* TiMnBa2Se6 in #164: r2SCAN+rVV10 magnetic moment 0.00 μB/formula unit
* NdTlO3 in #73: r²SCAN (remark: 4f moments left out) net moment 0.00 μB/formula unit
* 1T-CrTe2: rev-vdW-DF2 net magnetic moment 2.44 μB per formula unit
* CuLaSi3 in #107: GGA-PBEsol net moment 0.00 μB/formula unit
* Pb2AsVO6 in #123: GGA-PBE (remark: another spin order may be lower) net magnetic moment 1.12 μB/formula unit
* GaAl4Sb4As in I-4: r²SCAN magnetic moment per formula unit 0.00 μB
* LaCu3Se3 in R-3: r2SCANh magnetic moment 0.00 μB per formula unit
* SnFe2SrO6 in #123: GGA-PBEsol (remark: another spin order may be lower) total magnetic moment per formula unit 6.79 μB
* Al2PtEu in #166: GGA-PBEsol (remark: another spin order may be lower) magnetic moment 7.29 μB/formula unit
* Ba3Y2Ge2Se4 in R-3m: r2SCAN+rVV10 net magnetic moment 0.00 μB/formula unit
* TaAlO4 in #216: HSE total magnetic moment 0.00 μB/formula unit
* Nb2NS in #194: r2SCAN+rVV10 net moment per formula unit 0.00 μB
* FeOCl-type ZrNBr: HSE total spin moment 0.00 μB/formula unit
* Cs3Cu2MnCl9 in P-3m1: r2SCAN+U+rVV10 magnetic moment 3.0 μB/formula unit
* MoIr3Cs12F28 in #71: r²SCAN (remark: the magnetic order is undecided) net moment 0.00 μB/formula unit
* GaLaSb2 in #20: r2SCAN+rVV10 magnetic moment 0.00 μB per formula unit
* orthorhombic beta-AlLiO2: r²SCAN total magnetic moment per formula unit 0.00 μB
* Co6PdPt in P4/mmm: r²SCAN net magnetic moment 12.27 μB/formula unit
* Pb4SF6 in P-43m: r²SCAN magnetic moment 0.00 μB per formula unit
* U2SiGeO8 in #82: r²SCAN (remark: another spin order may be lower) magnetic moment 4.00 μB per formula unit
* Ta4InC2 in Cmcm: r²SCAN total spin moment per formula unit 0.00 μB
* Sc2SrO in #166: r²SCAN magnetic moment per formula unit 0.00 μB
* YCa8 in #139: r²SCAN total magnetic moment per formula unit 0.00 μB
* Gd2MgHg in Fm-3m: r²SCAN magnetic moment 15.71 μB/formula unit